DFT results

With r2SCAN, we obtain for C in an interstitial position (Cᵢ) in Ti₃RhN (titanium rhodium nitride) (Cmcm) a binding energy of an extra carbon atom to the host lattice of -0.38 eV, a ΔV on adding one C atom of 5.3 Å³ and a change in total magnetic moment of the cell on adding one C atom of 0.00 Bohr magnetons.